intermetallic Mn17Fe12 (I-43m) was studied in PBEsol+DMFT at 600 K with a fixed double counting, where its magnetic-ion share of the DMFT DOS at the gap edge where that share is smaller (0 if gapless or if a wide band sets the gap) equals 0.00 % and its DMFT average long-lived local moment per Mn atom equals 3.22 Bohr magnetons. Within PBEsol+DMFT at 600 K with a fixed double counting, half-Heusler TiPdSb (double counting: fixed, bands: pbesol, kelvin: 600) is found to have a magnetic-ion share of the DMFT DOS at the gap edge where that share is smaller (0 if gapless or if a wide band sets the gap) of 0.00 %. Within PBEsol+DMFT at 600 K with a fixed double counting, intermetallic Co2TiIn (P4/mmm) is found to have a magnetic-ion share of the DMFT DOS at the gap edge where that share is smaller (0 if gapless or if a wide band sets the gap) of 0.00 %. Within PBEsol+DMFT at 600 K, the nickel tin oxide Ni2SnO4 (Fd-3m) is found to have a magnetic-ion share of the DMFT DOS at the gap edge where that share is smaller (0 if gapless or if a wide band sets the gap) of 0.00 %. Within PBEsol+DMFT at 600 K with J = 0.38 eV and a fixed double counting, the manganese cobalt boride Mn3CoB4 (Pm) (j: 0.38, double counting: fixed, bands: pbesol, kelvin: 600) is found to have a magnetic-ion share of the DMFT DOS at the gap edge where that share is smaller (0 if gapless or if a wide band sets the gap) of 0.00 %. Ta6Co7 (R-3m) (double counting: fixed, bands: pbesol, kelvin: 600) was studied in PBEsol+DMFT at 600 K with a fixed double counting, where its magnetic-ion share of the DMFT DOS at the gap edge where that share is smaller (0 if gapless or if a wide band sets the gap) equals 0.00 %. Within PBEsol+DMFT at 600 K with a fixed double counting, ScZrMn3Co (Cmc21) is found to have a magnetic-ion share of the DMFT DOS at the gap edge where that share is smaller (0 if gapless or if a wide band sets the gap) of 0.00 %. intermetallic Nb2MnFe3 (P6_3/mmc) was studied in r2SCAN+DMFT at 600 K with a fixed double counting, where its magnetic-ion share of the DMFT DOS at the gap edge where that share is smaller (0 if gapless or if a wide band sets the gap) equals 0.00 %.